crystal, symmetry, theory, result
Sr2Pd2Cd, Immm, r²SCAN, volume of the conventional unit cell (Z = 2) 254.7 Å³
Al3As2Sb, "P-3m1, No. 164", GGA-PBEsol, cell volume 118.6 Å³; number of formula units Z 1
Al3Fe2RhTa3, "P-62m, No. 189", HSE, conventional cell volume 130.6 Å³; number of atoms in the cell 9
Ca7Ge3N2, "Cmmm, No. 65", r²SCAN, conventional cell volume 532.6 Å³; number of atoms in the cell 24